Sc4MgAgIn2 [R-3m] by r2SCAN => magnetic moment 0.03 Bohr magnetons per atom
InGaZnO4 [P2/m], Li on Zn's site next to W on In's site, an ordered alloy by PBE0 (remark: W_In(+3) may not be converged) => pair binding energy for Li_Zn′ + W_In••• → (Li_Zn–W_In)•• (isolated defects minus complex) 1.04 eV